Simulation summary

r²SCAN predicts that CuInS2 [R3m] has an electron effective mass m_n* (density of states) of 0.11 m0, a conduction band effective density of states N_c at 300 K of 9.6e+17 cm^-3, a spacing of the two lowest CBs of 1.99 eV, a hole effective mass m_p* of 0.97 m0, a hole density-of-states effective mass of 3.2 m0 and a hole effective density of states (Nv) at 300 K of 1.4e+20 cm^-3. As measured, CuInS2 (roquesite, I-42d) has a hole mass of 1.3 m_e (Hall effect).